When Ta3Ru4Ir2B6 [P1, No. 1] is calculated with r²SCAN, the density is 13.66 g/cm³, the cohesive energy is 7.24 eV/atom and the states at Fermi level is 0.486 per eV per atom.